Computed values

formula, space group, system, theory, remark, result
Cu2ZnSnSe4(100)/Ba4As2O(001) junction, -, -, r2SCAN+rVV10 with HSE06 band edges, -, valence band discontinuity ΔE_v (positive if higher in the film) -0.61 eV; conduction band discontinuity ΔE_c (positive if higher in the film) -0.98 eV
Sr2BiH, P4/nmm, -, r2SCAN+rVV10, -, ΔH_f -1.0 eV/atom
Sc2O2Se, P63/mmc, -, r2SCAN meta-GGA, -, vibrational Helmholtz free energy at 50 K 57 meV per atom; vibrational Helmholtz free energy at 100 K 55 meV per atom; vibrational Helmholtz free energy at 200 K 46 meV per atom; vibrational Helmholtz free energy at 298 K 29 meV per atom; vibrational Helmholtz free energy at 600 K -62 meV per atom; vibrational Helmholtz free energy at 1000 K -240 meV per atom
AgGaSiS4, I-4, P incorporated on the Si sublattice, r2SCAN with HSE06 band edges, further charges may be stable, zero-phonon transition energy for hole capture by the q = -1 defect 2.17 eV; relaxation energy for hole capture in charge state -1 0.69 eV; avg. phonon energy (h⁺ capture at q = -1) 30 meV; lower limit of the Huang-Rhys parameter for hole capture at q = -1 23.3; classical barrier for nonradiative hole capture in charge state -1 0.78 eV; emission peak energy for radiative hole capture in charge state -1 1.47 eV
sodium platinum scandium oxide Na4PtSc3O8, C2/m, -, r2SCAN meta-GGA, -, effective mass of holes at 16° to the a-axis 7.0 m0; effective mass of holes in the b direction 7.0 m0; valence-band hole effective mass at an angle of 16° to the reciprocal axis c* 19 m0
GaAlSb2, P-4m2, -, phonons at Γ and the response to a field (r2SCAN+rVV10), -, AMSET input static dielectric constant ε_0 13.6; effective polar optical phonon energy 32 meV
magnesium manganese rhodium carbide MgMnRh2C, P4/mmm, -, r2SCAN + spin-orbit coupling, -, magnetic anisotropy energy density -1.14 MJ/m³; anisotropy energy E_ani -0.46 meV per magnetic atom
lanthanum copper zinc germanide La2Cu3ZnGe4, P-4m2, -, r2SCAN meta-GGA, -, reflectivity (450 nm) 52 %; reflectivity (550 nm) 52 %; reflectivity (633 nm) 52 %; reflectivity (650 nm) 51 %